{"compound": "CoRe2O8", "space_group": "P-3m1", "method": "r2SCAN+rVV10", "cell volume [Å³]": 164.6, "number of formula units Z": 1}